Calculated properties

KIrS₂ (space group P3̄m1)
functional: AM05
unit-cell volume: 80.36 Å³
number of atoms in the cell: 4
volume per atom: 20.09 Å³

ZrNbZn (space group I4mm)
functional: HSE06
unit-cell volume: 110.5 Å³
number of atoms in the cell: 6

ordered Ta₀.₅Nb₀.₅S₂ (space group P2/m)
functional: PBE+D3(BJ)
unit-cell volume: 110.0 Å³
number of atoms in the cell: 6

MnNiSe₃ (space group R3̄)
functional: PBEsol
unit-cell volume (hexagonal axes): 516.6 Å³
number of formula units Z: 6

ScSbSe₂Te (space group R3m)
functional: optB88-vdW
unit-cell volume (hexagonal axes): 414.3 Å³
number of atoms in the cell: 15

Ba₄SeS₂Te (space group Pmmm)
functional: N12
unit-cell volume (8 atoms): 285.7 Å³

Fe₈Al (space group I4/mmm)
functional: r²SCAN
unit-cell volume: 215.0 Å³
number of atoms in the cell: 18
volume per atom: 11.94 Å³

Fe₃Pt₂Pd₃ (space group P4̄m2)
functional: PBEsol
unit-cell volume (Z = 1): 109.8 Å³

V₂Co₃Pt (space group Cmmm)
functional: PBEsol
remark: doubtful: it relaxed to a cell whose proportions differ from the given one's by over 8%
unit-cell volume: 139.4 Å³
number of formula units Z: 2

Te₃SO₁₂ (space group P1̄)
functional: r2SCAN+D4
unit-cell volume: 786.6 Å³
number of formula units Z: 4
volume per atom: 12.29 Å³

Ba₈Sr₂Zn (space group Immm)
functional: r²SCAN
unit-cell volume (22 atoms): 1302 Å³

Sc3TaO7 (space group Cmcm)
functional: r²SCAN
unit-cell volume: 503.8 Å³
number of atoms in the cell: 44

Bi2CuCoO6 (space group C2/c)
functional: r2SCAN+U+rVV10
unit-cell volume (40 atoms): 493.6 Å³

Li₂TaVO₆ (space group R3)
functional: PBEsol
unit-cell volume (hexagonal axes, Z = 3): 297.0 Å³

Ta₃MoGeP₃ (space group Amm2)
functional: r²SCAN
unit-cell volume (Z = 2): 253.6 Å³

Li₅GaS₄ (space group P2₁/m)
functional: r2SCANh
unit-cell volume (20 atoms): 335.0 Å³